Simulation summary

| formula | symmetry | theory | unit cell volume (Z = 2) [Å³] | volume per atom [Å³] |
|---|---|---|---|---|
| YMnSi | P4/nmm | DFT-PBEsol | 106.2 | 17.71 |